Computed values

Nb2IrSi2 [C2/m] by r2SCAN -> E_above_hull 88 meV/atom, cohesive energy 6.60 eV atom⁻¹, electronic density of states at the Fermi level N(EF) 0.36 per eV per atom, band-structure Sommerfeld coefficient γ_band 4.30 mJ/(mol K²), ρ_calc 9.45 g/cm³, DFT+SOC formation energy -0.726 eV atom⁻¹
Zr6Pt2C [P2_1/c] by r2SCAN -> E_above_hull 60 meV/atom, cohesive energy 6.65 eV atom⁻¹, electronic density of states at the Fermi level N(EF) 0.62 per eV per atom, band-structure Sommerfeld coefficient γ_band 13.23 mJ/(mol K²), ρ_calc 8.75 g/cm³, DFT+SOC formation energy -0.750 eV atom⁻¹